DFT results

La$_2$Rh$_3$Pt (R-3m, rhombohedral) by r2SCAN → formation enthalpy -0.87 eV per atom